Calculated properties

With r²SCAN with spin–orbit coupling, we obtain for orthorhombic Sr$_2$CaAs$_2$ (Ibam) an undoped Seebeck coefficient at 900 K of 38 uV/K.